DFT results

Task: estimate the optB88-vdW result for As2 Y1 Zr1 (R-3m, No. 166).
Answer: volume of the unit cell (hexagonal axes) 270.0 Å³, number of atoms in the cell 12 and volume per atom 22.50 Å³

Task: estimate the PET-OMat-S (machine-learned potential) result for Ge1 Ni2 Si1 (Pm, No. 6).
Answer: volume of the unit cell (12 atoms) 149.1 Å³ and volume per atom 12.42 Å³

Q: What does DFT (r2SCAN) give for UCo2B2 (I4/mmm)?
A: The volume of the unit cell (10 atoms) is 115.1 Å³.

Q: What does hybrid DFT (HSE06) give for MgNb2O6 (I41/amd)?
A: The conventional cell volume is 456.8 Å³ and the number of atoms in the cell is 36.

Q: What does DFT (PBEsol) give for Au1 Ga1 Zr1 (C2/m, No. 12)?
A: The cell volume V (12 atoms) is 214.5 Å³ and the volume per atom is 17.87 Å³.

Task: estimate the DFT (PBEsol) result for Au1 C2 K1 (P4/mmm, No. 123).
Answer: conventional cell volume 92.52 Å³, number of atoms in the cell 4 and volume per atom 23.13 Å³

Task: estimate the TM result for As2 S3 Se1 Sr1 (P1, No. 1).
Answer: unit cell volume (7 atoms) 183.9 Å³

Task: estimate the r²SCAN+rVV10 result for thallium tetrathiophosphate (Pnma, No. 62).
Answer: unit-cell volume 847.0 Å³, number of formula units Z 4 and volume per atom 26.47 Å³

Q: What does PET-MAD-S 1.6 (machine-learned potential) give for C2 Li1 S2 (C2/m, No. 12)?
A: The unit cell volume (Z = 4) is 368.7 Å³.

Q: What does DFT (PBEsol) give for LaAgOS (P3m1)?
A: The cell volume (4 atoms) is 85.51 Å³.

Q: What does MACE-MPA-0 (machine-learned potential) give for YAuAg (I4mm)?
A: The volume of the conventional unit cell is 129.3 Å³ and the number of atoms in the cell is 6.

Task: estimate the DFT (PBEsol) result for VW3CN3 (P3m1).
Answer: volume of the unit cell 78.27 Å³ and number of atoms in the cell 8

Q: What does r²SCAN+SOC give for Cu4 La1 Zn1 (F-43m, No. 216)?
A: The unit-cell volume is 375.3 Å³ and the number of atoms in the cell is 24.

Q: What does DFT (PBEsol) give for Ag1 In2 Li1 Se4 (Aem2, No. 39)?
A: The unit cell volume (32 atoms) is 854.6 Å³.

Task: estimate the EAM (force field) result for Co2 Cu2 Pd1 (C2/m, No. 12).
Answer: unit cell volume 122.7 Å³, number of formula units Z 2 and volume per atom 12.27 Å³

Task: estimate the DFT (r2SCAN) result for As4 Ni4 Sr3 (Immm, No. 71).
Answer: unit cell volume (22 atoms) 425.9 Å³